{"compound": "HfSi on top of CdZnTe2(001)", "method": "r2SCAN", "interface energy per unit area [J/m^2]": 0.86}
{"compound": "TaSi2 on Si(110), with segregated Be", "method": "r2SCAN", "interface energy per unit area [J/m^2]": 1.54}
{"compound": "Ti3SiC2 on InGaAs2(110)", "method": "r2SCAN", "interface energy per unit area [J/m^2]": -0.561}
{"compound": "YTe on top of 4H-SiC(0001)", "method": "r2SCAN", "interface energy per unit area [J/m^2]": 1.48}